Simulation summary

DD-RSH-CAM run on Ag2W2O7 [P-1], Nb on W's site, site 2i at 0.23 0.79 0.05 (remark: further charges may be stable) finished: transition level above valence band (+1/-1) = 0.97 eV, transition level below conduction band (+1/-1) = 3.01 eV
r²SCAN+rVV10 with HSE06 band edges run on rhombohedral Sb2TeSe2 [R3m], missing Se atom (VSe), Wyckoff site 3a, (x, y, z) = (0, 0, 0.83), atomic chemical potentials minimizing the defect formation energy (remark: further charges may be stable) finished: formation energy with Fermi level in mid gap = 0.91 eV